Simulation summary

Task: estimate the PBEsol result for PdPt2Sb2 in R-3m, no. 166.
Answer: DOS within ~0.2 eV of EF 0.366 states/eV per atom

Q: What does PBEsol give for CuGeZr in I4/mmm, no. 139?
A: The DOS within ~0.2 eV of EF is 0.310 states/eV per atom.